Simulation summary

compound & space group & system & theory & remark & result \\
\hline
Cd4Al6O12S & I-43m & electrons & r²SCAN + spin-orbit coupling & - & thermopower at 300 K for a doping level of 1e+18 cm⁻³ -374 μV/K; thermopower at 300 K for a doping level of 1e+19 cm⁻³ -187 μV/K; thermopower at 300 K for a doping level of 1e+20 cm⁻³ -56 μV/K \\
MnFeB2 & Amm2 & - & r²SCAN+DMFT at 600 K with a fixed double counting, paramagnetic & - & paramagnetic DMFT band gap 0.0 eV; maximum root-mean-square z component of the instantaneous local moment in DMFT 2.19 Bohr magnetons; maximum single-axis long-lived local moment of the paramagnetic phase from DMFT 1.16 Bohr magnetons \\
YMnInTe$_3$ & P2$_1$/m & - & r²SCAN+rVV10 & - & Te 5s PDOS per atom integrated over occupied states 1.8; band center ε_5s − E$_{VBM}$ of occupied Te states -11.17 eV; Te 5p PDOS per atom integrated over occupied states 4.6; band center ε_5p − E$_{VBM}$ of occupied Te states -2.67 eV \\
InO & I4/mmm & +2% biaxial strain in the (001) plane, other dimensions held & r2SCAN meta-GGA & - & E$_{strained}$ − E$_{unstrained}$ 9.273 meV/atom; average in-plane normal stress (+ tensile, − compressive) 4.211 GPa \\
La$_2$PdGa$_{10}$ & I4/mmm & (001) surface plane, top layer a half layer of La, then Ga & r2SCAN meta-GGA & - & WF 3.2 eV \\
Ti$_8$Ga$_4$CN$_3$ & P-3m1 & - & r2SCAN meta-GGA & - & average partial charge on titanium by Bader partitioning 1.47 e; average partial charge on gallium by Bader partitioning -1.00 e; average partial charge on carbon by Bader partitioning -2.05 e; average partial charge on nitrogen by Bader partitioning -1.91 e \\
RaNiS$_2$ & Cmcm & - & r²SCAN+U & - & mass per unit volume 5.67 g/cm3 \\
Hf$_6$MnSb$_2$ & P-62m & - & r2SCAN meta-GGA & - & C11 213 GPa; C12 99.8 GPa; C13 81.6 GPa; C33 148 GPa; C44 87.7 GPa \\
PbZnS2 & Pmn21 & - & rVV10 & - & E$_{form}$ -0.6 eV per atom \\
monoclinic Ga$_2$O$_3$ & - & (Zr$_\text{Ga}$–C$_\text{O}$) defect complex & HSE06 hybrid DFT & C_O–Zr_Ga(+4) has rearranged away from the named sites; C_O–Zr_Ga(+4) may not be converged & E$_b$ ((C$_\text{O}$–Zr$_\text{Ga}$)$^{••••}$ from C$_\text{O}^{•••}$ + Zr$_\text{Ga}^{•}$, > 0 is attractive) -1.02 eV \\
RaSrSeTe & R3m & - & PET-MAD-S 1.6 (machine-learned potential) & without LO-TO splitting & highest-frequency Γ mode without LO–TO splitting 132 1/cm \\
BaSrTiO$_4$ & I4mm & - & r2SCAN meta-GGA & without LO-TO splitting & highest-frequency Γ mode without LO–TO splitting 551 1/cm \\
FeGaAl & Pmmm & - & r2SCAN meta-GGA & - & reflectance at a wavelength of 450 nm 39 %; reflectance at a wavelength of 550 nm 47 %; reflectance at a wavelength of 633 nm 50 %; reflectance at a wavelength of 650 nm 50 % \\
HfNbMn$_2$ & P4/mmm & - & PET-OMat-S (machine-learned potential) & - & E$_{form}$ -0.2 eV per atom \\
La$_2$Pd$_9$Ga & Cmmm & - & r2SCAN meta-GGA & - & imaginary part of the interband dielectric function at 3 eV 12; imaginary part of the interband dielectric function at 5 eV 6.8 \\
Sr$_2$Ir$_3$AgSn$_4$ & P-4m2 & - & r2SCAN meta-GGA & - & average partial charge on strontium by Bader partitioning 1.43 e; average partial charge on iridium by Bader partitioning -1.37 e; average partial charge on silver by Bader partitioning -0.34 e; average partial charge on tin by Bader partitioning 0.40 e \\
Be$_2$PtBr$_8$ & C2/m & - & r²SCAN+rVV10 & - & convex hull distance ΔE$_{hull}$ 24 meV/atom; atomisation energy per atom 3.08 eV per atom; mass per unit volume 4.83 g/cm3; formation energy per atom including spin-orbit coupling -0.736 eV per atom \\
CsTl$_2$PuI$_6$ & P1 & - & r²SCAN+rVV10 & - & convex hull distance ΔE$_{hull}$ 53 meV/atom; atomisation energy per atom 2.97 eV per atom; mass per unit volume 5.27 g/cm3; formation energy per atom including spin-orbit coupling -1.124 eV per atom \\
ScNiPb & P-62m & - & r2SCAN meta-GGA & - & real part of the dielectric constant at a wavelength of 633 nm 5.3; imaginary dielectric function ε$_2$(633 nm) 21 \\
ZnTe/Hg0.125Cd0.875Se on GaSb(001) & - & - & HSE06 + spin-orbit coupling & - & ΔE$_c$ (Hg$_{0.125}$Cd$_{0.875}$Se relative to ZnTe) -1.489 eV; ΔE$_v$ (ZnTe relative to Hg$_{0.125}$Cd$_{0.875}$Se) 0.669 eV; calculated E$_g$(ZnTe) 1.959 eV; calculated E$_g$(Hg$_{0.125}$Cd$_{0.875}$Se) 1.138 eV \\
BaAg$_2$As$_2$ & I4/mmm & uniaxial [001] strain of +1.6% & TPSS & - & reflectance at 589 nm 36.84 %; n(589 nm) 2.641; absorption index k at 589 nm 1.862; n(193 nm) 1.371; absorption index k at 193 nm 1.780 \\
Rb$_2$(SH)Br & P2$_1$/m & - & r²SCAN+rVV10 & - & convex hull distance ΔE$_{hull}$ 14 meV/atom; atomisation energy per atom 3.05 eV per atom; mass per unit volume 3.01 g/cm3 \\
Rb$_2$VBr$_4$I$_2$ & C2/m & - & DFT (PBEsol) & - & total magnetic moment per atom 0.1 μB/atom \\
CrTeS4 & P2/m & at 300 K & r²SCAN+rVV10 & - & phononic part of the thermal conductivity 12 W/m-K; phonon thermal conductivity of the isotopically pure crystal 13 W/m-K; lattice thermal conductivity of a polycrystal with 100 nm grains 7.1 W/m-K; phononic thermal diffusivity 6.9 mm²/s; heat capacity at constant volume (C$_v$) 1.78 MJ/(m³ K); specific-heat-weighted anharmonic phonon linewidth in percent of frequency 0.98 \\